DFT results

| Crystal | Space group | Functional | Real relative permittivity (n² − k²) at 633 nm | Imaginary part of the dielectric constant at a wavelength of 633 nm |
|---|---|---|---|---|
| Fe₂MnAl | F4̄3m | r²SCAN | -0.74 | 18 |
| CoNbTe₅ | Cmcm | r2SCAN+rVV10 | 6.7 | 16 |
| SrAg₄Ga₂ | P4₂/mnm | r²SCAN | -11 | 16 |
| In8Sn2Bi | C2/m | r²SCAN | -35 | 21 |
| ScZr₂Ru₃ | P4/mmm | r²SCAN | 1.9 | 23 |
| Li₂InSn | Pmmn | r²SCAN | -12 | 20 |
| CaC₁₈ | P6̄2m | r2SCAN+rVV10 | -1.7 | 2.3 |
| K₂AgCl₃F | Immm | r2SCAN+rVV10 | 1.0 | 1.7 |